Q: What does r2SCAN+rVV10 give for Fm-3m Co2FeAl(111) on P-3m1 MgBr2(0001) (remark: this method failed a lab check: work of separation)?
A: The interface separation energy is 0.450 J/m^2.

Task: estimate the r2SCAN+rVV10 result for antiperovskite K₃AuO(110) with a cubic CdSe(110) overlayer, lattice match 2.
Answer: interface separation energy 0.556 J/m^2, minimum interfacial distance 2.07 Å and interfacial dipole shift 2.88 eV